DFT results

HSE06 predicts that LiSr2NTe in P4/mmm, no. 123 (remark: doubtful) has a harmonic mean of the directional hole effective masses of 0.391 m_0.
r2SCAN predicts that the (Ga_Si + Si_C) complex in 4H-silicon carbide (remark: Ga_Si–Si_C(+1) can rearrange into a lower defect; Ga_Si–Si_C can rearrange into a lower defect) has an E_bind (Ga_Si^{0} + Si_C^{+} ⇌ (Ga_Si-Si_C)^{+}, > 0 is attractive) of 1.01 eV.